Simulation summary

GaLaSi₅N₈ (space group No. 8) by HSE06 => volume of the conventional unit cell (Z = 2) 367.2 Å³, volume per atom 12.24 Å³